{"formula": "HgTe", "sg": "P3221", "case": "interstitial H, in the growth that favours it most", "xc": "r²SCAN+rVV10 with HSE06 band edges", "formation energy (EF = Eg/2) [eV]": 1.46}
{"formula": "Sc3GaTe6", "sg": "#36", "case": "point defect Vac_Ga, in the growth limit that most favours this defect", "xc": "r²SCAN+rVV10 with HSE06 band edges", "formation energy (EF = Eg/2) [eV]": 0.84}
{"formula": "Al3O3N", "sg": "#166", "case": "point defect H_i, in the growth limit that most favours this defect", "xc": "r²SCAN with HSE06 band edges", "formation energy (EF = Eg/2) [eV]": 1.84}
{"formula": "Ba2ZnSb2", "sg": "#72", "case": "point defect Sb_i, in the growth limit that most favours this defect", "xc": "r²SCAN+rVV10 with HSE06 band edges", "formation energy (EF = Eg/2) [eV]": 1.72}
{"formula": "SrHfO3", "sg": "Pnma", "case": "Li on Sr's site, in the growth that favours it most", "xc": "r²SCAN with HSE06 band edges", "formation energy (EF = Eg/2) [eV]": 0.24}
{"formula": "Tb2Ti2O5S2", "sg": "#139", "case": "point defect Vac_O, at (0, 0.5, 0.1), Wyckoff 8g, synthesis conditions most conducive to this defect", "xc": "r²SCAN with HSE06 band edges", "remark": "further charges may be stable", "formation energy (EF = Eg/2) [eV]": 0.42}
{"formula": "Ge2SiS4", "sg": "#14", "case": "point defect H_i, in the growth limit that most favours this defect", "xc": "r²SCAN+rVV10 with HSE06 band edges", "formation energy (EF = Eg/2) [eV]": 1.35}
{"formula": "Sn5(BF4)F9", "sg": "#14", "case": "point defect In_Sn, 4e position (0.38, 0.16, 1.0), grown under conditions most conducive to this defect", "xc": "r²SCAN+rVV10 with HSE06 band edges", "formation energy (EF = Eg/2) [eV]": 0.59}
{"formula": "ZrS3", "sg": "#63", "case": "point defect O_S, growth environment most conducive to this defect, lattice site 4c (0, 0.72, 0.25)", "xc": "r²SCAN+rVV10 with HSE06 band edges", "formation energy (EF = Eg/2) [eV]": 1.32}
{"formula": "SrMg3SiN4", "sg": "#88", "case": "point defect Vac_Sr, in the growth limit that most favours this defect", "xc": "r²SCAN with HSE06 band edges", "remark": "further charges may be stable", "formation energy (EF = Eg/2) [eV]": 1.78}
{"formula": "MgHfN2", "sg": "#141", "case": "point defect Al_Mg, in the growth limit that most favours this defect", "xc": "r²SCAN with HSE06 band edges", "formation energy (EF = Eg/2) [eV]": -0.02}
{"formula": "Zn2Si2SbAs3", "sg": "C2", "case": "C on As's site, site 2b at 0 0.76 0.5, in the growth that favours it most", "xc": "r²SCAN with HSE06 band edges", "formation energy (EF = Eg/2) [eV]": 1.68}
{"formula": "LaHPo", "sg": "P-6m2", "case": "Sr on La's site, in the growth that favours it most", "xc": "r²SCAN with HSE06 band edges", "remark": "further charges may be stable", "formation energy (EF = Eg/2) [eV]": 1.57}
{"formula": "ordered GaSb0.75As0.25", "sg": "#121", "case": "point defect C_Sb, Wyckoff position 4d (0, 0.5, 0.25), growth conditions most favorable for the defect", "xc": "r²SCAN+rVV10 with HSE06 band edges", "formation energy (EF = Eg/2) [eV]": 1.81}
{"formula": "AgIn3P2Te2", "sg": "#115", "case": "point defect O_P, in the growth limit that most favours this defect", "xc": "r²SCAN+rVV10 with HSE06 band edges", "remark": "further charges may be stable", "formation energy (EF = Eg/2) [eV]": 2.54}
{"formula": "half-Heusler NbRuSb", "case": "point defect Se_Sb, in the growth limit that most favours this defect", "xc": "r²SCAN with HSE06 band edges", "remark": "further charges may be stable", "formation energy (EF = Eg/2) [eV]": 0.74}
{"formula": "Nd10S19", "sg": "#86", "case": "point defect Vac_S, at (0.08, 0.61, 0.75), Wyckoff 8g, synthesis conditions most conducive to this defect", "xc": "r²SCAN with HSE06 band edges", "remark": "further charges may be stable", "formation energy (EF = Eg/2) [eV]": 0.74}
{"formula": "MgSiO3 perovskite", "case": "point defect Al_Mg, in the growth limit that most favours this defect", "xc": "r²SCAN with HSE06 band edges", "remark": "further charges may be stable", "formation energy (EF = Eg/2) [eV]": 0.66}
{"formula": "Bi6WO12", "sg": "#148", "case": "point defect Cl_O, at (0.04, 0.17, 0.88), Wyckoff 18f, defect E_form minimized over allowed chemical potentials", "xc": "r²SCAN+rVV10 with HSE06 band edges", "remark": "further charges may be stable", "formation energy (EF = Eg/2) [eV]": 1.66}
{"formula": "SrCuAs", "sg": "#194", "case": "point defect La_Sr, in the growth limit that most favours this defect", "xc": "r²SCAN with HSE06 band edges", "formation energy (EF = Eg/2) [eV]": 0.80}
{"formula": "Si2ON2", "sg": "#36", "case": "point defect F_N, in the growth limit that most favours this defect", "xc": "r²SCAN with HSE06 band edges", "formation energy (EF = Eg/2) [eV]": 3.83}
{"formula": "Ga2AlSb3", "sg": "#119", "case": "point defect Sb_Al, in the growth limit that most favours this defect", "xc": "r²SCAN+rVV10 with HSE06 band edges", "formation energy (EF = Eg/2) [eV]": 1.50}
{"formula": "HfNb3O6", "sg": "R-3", "case": "Nb vacancy, in the growth that favours it most", "xc": "r²SCAN with HSE06 band edges", "remark": "further charges may be stable", "formation energy (EF = Eg/2) [eV]": 3.35}
{"formula": "ordered W0.5Mo0.5Se2", "sg": "#35", "case": "point defect Vac_Se, 4e position (0, 0.12, 0.33), grown under conditions most conducive to this defect", "xc": "r²SCAN+rVV10 with HSE06 band edges", "formation energy (EF = Eg/2) [eV]": 1.97}
{"formula": "AgMgAsO4", "sg": "#82", "case": "point defect Vac_Ag, in equilibrium with the competing phases the host would decompose into", "xc": "r²SCAN with HSE06 band edges", "remark": "further charges may be stable", "formation energy (EF = Eg/2) [eV]": 0.77}
{"formula": "Ta2Pt3Se8", "sg": "#55", "case": "point defect W_Ta, in the growth limit that most favours this defect", "xc": "r²SCAN with HSE06 band edges", "remark": "further charges may be stable", "formation energy (EF = Eg/2) [eV]": 0.54}
{"formula": "ordered MgSnAs1.5P0.5", "sg": "#5", "case": "point defect Vac_P, in the growth limit that most favours this defect", "xc": "r²SCAN+rVV10 with HSE06 band edges", "formation energy (EF = Eg/2) [eV]": 1.86}
{"formula": "Ta3N5", "sg": "#63", "case": "point defect Cl_N, Wyckoff site 8f, x = 0, y = 0.05, z = 0.12, chemical potentials fixed by the decomposition phases", "xc": "r²SCAN with HSE06 band edges", "remark": "further charges may be stable", "formation energy (EF = Eg/2) [eV]": 0.29}
{"formula": "BiGeTe3", "sg": "#162", "case": "point defect As_Te, in the growth limit that most favours this defect", "xc": "r²SCAN+rVV10 with HSE06 band edges", "formation energy (EF = Eg/2) [eV]": 0.45}
{"formula": "Na2Mg2NiH6", "sg": "Pnma", "case": "Na vacancy, site 4c at 0.33 0.25 0.56, in equilibrium with the phases into which the crystal would decompose", "xc": "r²SCAN with HSE06 band edges", "formation energy (EF = Eg/2) [eV]": 0.53}
{"formula": "MgB4", "sg": "#62", "case": "point defect Al_B, growth environment most conducive to this defect, lattice site 4c (0.05, 0.25, 0.65)", "xc": "r²SCAN with HSE06 band edges", "formation energy (EF = Eg/2) [eV]": 2.76}
{"formula": "Ag2Ta4O11", "sg": "R-3c", "case": "interstitial Ta, in equilibrium with the phases into which the crystal would decompose", "xc": "r²SCAN with HSE06 band edges", "remark": "further charges may be stable", "formation energy (EF = Eg/2) [eV]": 5.60}